Simulation summary

* Ni3Co4Al in P4/mmm: DFT-PBEsol (remark: another spin order may be lower) magnetic moment per formula unit 7.59 μB
* Sc4MgAl8 in I4/m: DFT-r2SCAN magnetic moment per formula unit 0.00 μB
* TaFe4Cd in F-43m: TPSS (remark: another spin order may be lower) magnetic moment per formula unit 6.62 μB
* CoNi3 in I4/mmm: DFT-r2SCAN magnetic moment per formula unit 3.97 μB
* NaNi6O12 in P-31m: DFT-r2SCAN (remark: the magnetic order is undecided) magnetic moment per formula unit 1.00 μB
* CrScF5 in Immm: RPBE (remark: another spin order may be lower) magnetic moment per formula unit 4.00 μB
* CaTa3ON5 in Iba2: DFT-HSE06 magnetic moment per formula unit 0.00 μB
* BaBe13 in P4/mbm: DFT-r2SCAN magnetic moment per formula unit 0.00 μB